Computed values

DFT (r2SCAN) gives Nb$_{12}$SnZn$_{3}$ [#47] a plasma frequency ω$_{p}$ of 3.09 eV, an RMS Fermi velocity of 2.50 ×10⁵ m/s, a ρλ of 14.2 ×10⁻¹⁶ Ω m², a min. plasma freq. of 2.73 eV, a highest plasma frequency ω$_{p}$ in any direction of 3.26 eV and a resistivity–mean free path product along the best axis of 13.4 ×10⁻¹⁶ Ω m².
r2SCAN+rVV10 gives amorphous C54Si46 at 2.572 g/cm³ (remark: a learned potential made the glass; the glass is under strong stress; this method failed its lab check; its conductivities tend to be low) a κ$_{AF}$(600 K) of 1.53 W/m·K.
r2SCAN+rVV10 shifted to the HSE06 gap predicts that MgPuRbSe$_{3}$ [#63] has a RI (long-wavelength limit) of 2.11, an ε$_{inf}$ of 4.46, a refractive index at 589 nm of 2.19, a static electronic birefringence of 0.160, a double refraction for 589 nm light of 0.199 and a threshold energy for direct absorption of 1 per micrometer of 2.89 eV.
r2SCAN with spin–orbit coupling predicts that C28H16N4O2S2 [P-1] has a SOC-corrected r2SCAN band gap of 0.42 eV.
DFT (r2SCAN) gives CaB2O4 [Cc] a 2p-projected electron count per B site in the occupied bands of 1.1, a B 2p-band center vs. VBM (occupied states) of -4.97 eV, a 2p-projected electron count per O site in the occupied bands of 5.0 and an O 2p-band center vs. VBM (occupied states) of -2.74 eV.
r2SCAN+U predicts that Br$_{6}$CeK$_{2}$Tl [#14] has a μ$_{0M}$ of 0.031 T.
r2SCAN shifted to the HSE06 gap gives CaO$_{9}$Sr$_{2}$Ti$_{3}$ [#123] a RI (long-wavelength limit) of 2.22, an ε$_{inf}$ of 4.94, a refractive index at 589 nm of 2.31, a static electronic birefringence of 0.002, a double refraction for 589 nm light of 0.002 and a ν$_{d}$ of 19.
DFT (r2SCAN) predicts that a neutral C antisite on the N site (CN) (site 2 of 3) in C$_{3}$N$_{4}$Zr$_{8}$ [#12] (cell size N$_{atoms}$ = 30) has an average DOS within approximately ±0.4 eV of the Fermi level of 0.241 states/eV per atom.
r2SCAN with spin–orbit coupling predicts that elpasolite AgBiCl$_{6}$Cs$_{2}$ has an intrinsic Seebeck coefficient at 900 K of 440 uV/K.
DFT (r2SCAN) gives F$_{4}$LiNp [#15] an energy above the convex hull of 55 meV per atom, a crystal binding energy relative to isolated atoms of 5.39 eV per atom, a calculated density of 6.60 g/cm^3 and a formation energy with SOC of -3.771 eV per atom.
DD-RSH-CAM predicts that AgAl$_{2}$NaS$_{2}$Te$_{2}$ [#5] has a theoretical energy band gap of 3.2 eV.
r2SCAN+rVV10 gives beta-GeS$_{2}$ [#14] an in-plane m$_{e}$* of 0.62 m0, a conduction-band density-of-states effective mass of 1.8 m0, an electron effective density of states (Nc) at 300 K of 6e+19 cm^-3, a splitting between the lowest and second-lowest conduction bands of 0.00 eV, a m$_{h}$ of 2.9 m0 and an in-plane effective mass of holes of 2.1 m0.